Calculated properties

With PET-OMat-S (machine-learned potential), we obtain for t-LaVO<sub>4</sub> a cell volume of 374.5 Å³ and a number of formula units Z of 4. With SCAN, we obtain for Sr2ScTaO6 in Pmm2 a unit cell volume of 133.3 Å³, a number of formula units Z of 1 and a volume per atom of 13.33 Å³. Calculations on Nb3SeBr7 in P3m1 with r²SCAN yield a cell volume of 299.4 Å³ and a number of formula units Z of 1. Calculations on FrCeAuTe<sub>3</sub> in Cmcm, No. 63 with r2SCAN+rVV10 yield a conventional cell volume of 869.0 Å³ and a number of formula units Z of 4. Calculations on Sm<sub>3</sub>FeGaS<sub>7</sub> in P6<sub>3</sub>, No. 173 with r²SCAN yield a volume of the conventional unit cell of 512.9 Å³, a number of formula units Z of 2 and a volume per atom of 21.37 Å³. Calculations on SrAl<sub>2</sub>Te<sub>4</sub> in Cccm, No. 66 with r2SCAN+D3(BJ)-ATM yield a unit cell volume (Z = 4) of 930.4 Å³ and a volume per atom of 33.23 Å³. With MACE-MPA-0+D3(BJ) (machine-learned potential), we obtain for Ti3Al in P63/mmc a unit cell volume (8 atoms) of 127.8 Å³. With mBEEF, we obtain for Ta<sub>2</sub>NiAl<sub>3</sub> in P6<sub>3</sub>/mmc, No. 194 a cell volume V of 171.7 Å³, a number of formula units Z of 2 and a volume per atom of 14.31 Å³. Calculations on Cd<sub>5</sub>Zn<sub>3</sub>Te<sub>8</sub> in Cm, No. 8 with MACE-MPA-0+D3(BJ) (machine-learned potential) yield a cell volume of 1040 Å³ and a number of formula units Z of 2. Calculations on PbHgI<sub>4</sub> in R-3m, No. 166 with PBE+D3(BJ) yield a unit cell volume (hexagonal axes) of 696.7 Å³, a number of formula units Z of 3 and a volume per atom of 38.71 Å³. Calculations on KScHf<sub>2</sub>O<sub>6</sub> in P4/mmm, No. 123 with PBE yield a conventional cell volume of 136.3 Å³ and a number of formula units Z of 1. With HSE06, we obtain for Nb<sub>10</sub>Pb<sub>7</sub> in P-31m, No. 162 a unit-cell volume of 353.9 Å³, a number of formula units Z of 1 and a volume per atom of 20.82 Å³.